Experimentally, NiBi3 (Pnma) has a density of 10.9 g/cm³ (single crystal, X-ray density, X-ray diffraction). With r²SCAN+rVV10, we obtain for orthorhombic NiBi3 (space group Pnma) a mass per unit volume of 10.90 g/cm³, a ΔE vs. competing phases of 13 meV atom⁻¹, an atomization energy per atom of 3.13 eV/atom and a density of states at the Fermi level of 0.46 per eV per atom. In experiments on NaSbO3 (brizziite, R-3), the density is 4.82 g/cm³ (specific gravity). Calculations on NaSbO3 (space group Fd-3m) with r²SCAN+rVV10 yield a mass per unit volume of 4.77 g/cm³, a ΔE vs. competing phases of 43 meV atom⁻¹ and an atomization energy per atom of 4.29 eV/atom. With r²SCAN+U, we obtain for monoclinic Fe4F13 (space group C2/m) a mass per unit volume of 3.59 g/cm³ and a ΔE vs. competing phases of 60 meV atom⁻¹. As measured, BaCa(CO3)2 (P21/m) has a density of 3.7 g/cm³ (barytocalcite). Calculations on BaCa(CO3)2 (space group P21/m) with r2SCAN yield a mass per unit volume of 3.70 g/cm³, a ΔE vs. competing phases of -3 meV atom⁻¹ and an atomization energy per atom of 6.08 eV/atom.